Computed values

DFT-r2SCAN gives MoRe₇Al₄ [Cm, No. 8] a cell volume V (Z = 2) of 344.2 Å³ and a volume per atom of 14.34 Å³.
DFT-PBEsol predicts that CuAl2-type FeGe₂ (remark: not the ground state) has a unit cell volume of 164.6 Å³ and a number of atoms in the cell of 12.
DFT-r2SCAN gives KCu₂Cl₄F [P1̄, No. 2] a unit cell volume of 688.0 Å³, a number of atoms in the cell of 32 and a volume per atom of 21.50 Å³.
r2SCAN+rVV10 gives BaMnPF [P4/nmm] a unit cell volume of 162.5 Å³, a number of formula units Z of 2 and a volume per atom of 20.31 Å³.
DFT-r2SCAN gives ScIrSn [P63/mmc] a cell volume V of 111.1 Å³, a number of formula units Z of 2 and a volume per atom of 18.52 Å³.
SevenNet-0 (machine-learned potential) predicts that InGa3As2Sb2 [Pm] has a cell volume of 226.6 Å³ and a number of atoms in the cell of 8.
DFT-r2SCAN gives NaPbSeI [R3m, No. 160] a unit cell volume (hexagonal axes) of 381.6 Å³, a number of atoms in the cell of 12 and a volume per atom of 31.80 Å³.
HSEsol gives K₂Li₃InTe₄ [P3̄m1, No. 164] a unit cell volume of 609.8 Å³, a number of formula units Z of 2 and a volume per atom of 30.49 Å³.
DFT-PBEsol gives Fe₃Pt₂Ni₃ [P4̄m2, No. 115] a unit cell volume (8 atoms) of 96.49 Å³.
DFT (LDA) gives TiAg [P4/nmm, No. 129] a cell volume of 63.46 Å³ and a number of formula units Z of 2.
DFT-r2SCAN gives Pb2MgZnS4 [Pmm2] a cell volume V (8 atoms) of 175.6 Å³.
PET-MAD-S 1.6 (machine-learned potential) predicts that Ge₃SnSi₂N₈ [Pm, No. 6] has a unit cell volume of 171.8 Å³ and a number of formula units Z of 1.
DFT-r2SCAN gives LiAlTaP₃ [Ama2, No. 40] (remark: doubtful: it relaxed to a cell whose proportions differ from the given one's by over 8%) a unit cell volume (24 atoms) of 479.8 Å³ and a volume per atom of 19.99 Å³.
LAK gives Hf₃Zn₂Ga [P4/mmm, No. 123] a unit-cell volume of 111.4 Å³, a number of atoms in the cell of 6 and a volume per atom of 18.56 Å³.
GFN1-xTB (tight binding) predicts that WSe₂ [R3̄m, No. 166] has a volume of the unit cell (hexagonal axes) of 323.6 Å³, a number of formula units Z of 6 and a volume per atom of 17.98 Å³.
GAM gives Ba2Sr2Mg4Si3Ge [I4mm] a volume of the conventional unit cell of 658.8 Å³, a number of formula units Z of 2 and a volume per atom of 27.45 Å³.
DFT-PBE gives SiSe₂ [I4̄2d, No. 122] a unit cell volume (Z = 4) of 329.3 Å³.
DFT-PBEsol gives ZrTi2N2O [I4mm] a cell volume of 123.8 Å³ and a number of formula units Z of 2.
r2SCAN+rVV10 gives Sc6N5 [C2/m] a unit-cell volume (22 atoms) of 274.6 Å³ and a volume per atom of 12.48 Å³.
r2SCAN+rVV10 predicts that LiGeAsTe₃ [P3m1, No. 156] has a unit cell volume of 154.4 Å³, a number of atoms in the cell of 6 and a volume per atom of 25.73 Å³.
DFT (LDA) gives CdZn [P-6m2] a conventional cell volume (2 atoms) of 33.48 Å³.
r2SCAN+rVV10 predicts that Ba₂(OH)₄·3H₂O [Pm, No. 6] has a unit cell volume (19 atoms) of 184.9 Å³ and a volume per atom of 9.730 Å³.
r2SCAN+SOC gives SnCSi [Imm2, No. 44] a volume of the conventional unit cell of 205.6 Å³ and a number of formula units Z of 4.
DFT (LDA) gives Pb₂SSe [R3̄m, No. 166] a unit-cell volume (hexagonal axes) of 309.1 Å³ and a number of formula units Z of 3.